formula & symmetry & method & result \\
\hline
H$_{5}$KMgNa$_{2}$ & Immm & r²SCAN & unit cell volume 250.2 Å³; number of atoms in the cell 18 \\
K$_{2}$Pb$_{2}$S$_{2}$Te & C2/m & r2SCAN+rVV10 & unit cell volume 491.3 Å³; number of formula units Z 2 \\
Fe$_{4}$MnNiPt$_{2}$ & Pm & MACE-MPA-0 (machine-learned potential) & volume of the unit cell 312.5 Å³; number of formula units Z 3; volume per atom 13.02 Å³ \\
HfN$_{2}$W & P-6m2 & PET-OMAD-S (machine-learned potential) & volume of the unit cell 43.10 Å³; number of formula units Z 1; volume per atom 10.78 Å³ \\
NaZrPO5 & C2/c & r²SCAN & volume of the unit cell (Z = 4) 409.4 Å³ \\
CaGeO$_{7}$SiZr & P1 & MACE-MPA-0 (machine-learned potential) & unit cell volume (Z = 1) 148.0 Å³ \\
Mo$_{3}$O$_{12}$W & Pm & PBEsol & volume of the conventional unit cell 223.9 Å³; number of formula units Z 1; volume per atom 13.99 Å³ \\
NbSi$_{2}$Ti$_{3}$ & Cmme & PBEsol & unit cell volume (24 atoms) 367.5 Å³; volume per atom 15.31 Å³ \\
ordered CdS$_{0.25}$Se$_{0.75}$ & Pmmm & PBE & conventional cell volume (8 atoms) 184.1 Å³ \\
Li2LaGa4 & R-3m & r2SCAN+D4 & unit cell volume (hexagonal axes) 389.6 Å³; number of formula units Z 3 \\
MoN$_{6}$Nb$_{5}$ & P-6m2 & PBE & unit cell volume (Z = 1) 127.4 Å³; volume per atom 10.62 Å³ \\
zinc-blende CdSe & F-43m & r2SCAN+rVV10 & unit-cell volume (8 atoms) 227.0 Å³ \\